Calculated properties

| formula | symmetry | theory | remark | result |
|---|---|---|---|---|
| Cr2FeAl | Immm | SevenNet-0 (machine-learned potential) | - | unit cell volume 93.52 Å³; number of formula units Z 2; volume per atom 11.69 Å³ |
| BaTeWO6 | P3 | DFT (PBEsol) | - | unit cell volume (9 atoms) 144.8 Å³ |
| Ge | P43212 | DFT (r2SCAN) | - | unit cell volume (12 atoms) 250.8 Å³ |
| Cd3ZnO4 | Cmmm | DFT (r2SCAN) | - | unit cell volume 196.2 Å³; number of formula units Z 2 |
| PtCd3 | I4/mmm | PET-OMat-S (machine-learned potential) | - | unit cell volume (Z = 2) 153.8 Å³ |
| AgCd2InSe4 | Cm | PET-OMat-S (machine-learned potential) | - | unit cell volume (Z = 2) 471.6 Å³ |
| Sb3AlNAs3 | Cm | DFT (r2SCAN) | doubtful: it relaxed to a cell whose proportions differ from the given one's by over 8% | unit cell volume 416.8 Å³; number of atoms in the cell 16; volume per atom 26.05 Å³ |
| LaPd4Pt2Sb | P-4m2 | DFT (PBEsol) | - | unit cell volume (Z = 1) 136.0 Å³; volume per atom 17.00 Å³ |
| AgCu | P21/m | DFT (r2SCAN) | - | unit cell volume 115.7 Å³; number of formula units Z 4 |
| CdI2-type HfSe2 | - | rev-vdW-DF2 | - | unit cell volume 74.45 Å³; number of formula units Z 1 |
| Bi8PtGe7Se20 | Cm | r2SCAN+rVV10 | - | unit cell volume 1855 Å³; number of atoms in the cell 72 |
| MoTaW2 | P4mm | EAM (force field) | - | unit cell volume 65.07 Å³; number of atoms in the cell 4 |
| Pb3Sn2S3Se2 | R3m | DFT (PBEsol) | - | unit cell volume (hexagonal axes) 777.4 Å³; number of formula units Z 3 |
| LiTiO2 | P4/mmm | DFT (PBE) | - | unit cell volume (Z = 1) 35.08 Å³ |
| Au2CdSiSeTe3 | Cm | r2SCAN+rVV10+SOC | - | unit cell volume (16 atoms) 456.8 Å³ |
| Sb3AlN2As2 | P3m1 | DFT (r2SCAN) | - | unit cell volume 187.5 Å³; number of formula units Z 1 |
| Mg2SiO4 | P-3m1 | rigid-ion Morse (force field) | - | unit cell volume (14 atoms) 150.8 Å³ |
| HfGe2TiO8 | I-4 | DFT (PBE) | - | unit cell volume 245.9 Å³; number of formula units Z 2 |
| Cd6S3Se2Te | Cm | DFT (PBEsol) | - | unit cell volume (Z = 2) 656.7 Å³ |
| Y2AgCuO4 | P-6m2 | DFT (r2SCAN) | - | unit cell volume 127.2 Å³; number of atoms in the cell 8; volume per atom 15.90 Å³ |
| Mg2Cd5S5Se2 | Cm | DFT (r2SCAN) | - | unit cell volume (Z = 2) 714.1 Å³ |
| V2CSb | P6_3/mmc | PET-OMat-S (machine-learned potential) | - | unit cell volume 109.1 Å³; number of formula units Z 2; volume per atom 13.63 Å³ |
| MoIr | P4/mmm | MACE-MPA-0 (machine-learned potential) | - | unit cell volume 30.02 Å³; number of atoms in the cell 2 |
| SnCS4 | C2/m | MACE-MPA-0 (machine-learned potential) | - | unit cell volume 626.0 Å³; number of atoms in the cell 24 |